Computed values

- MgMo2O5(110) surface [Cmcm], 2 O termination above O: r²SCAN+U calculated gap at face 1.41 eV
- NaAg3O2(011) surface [Ibam], a half layer of Na termination above O: r2SCAN calculated gap at face 0.68 eV
- MnNbF6(101) surface [P-1], F termination above 2 F: r²SCAN+U calculated gap at face 0.54 eV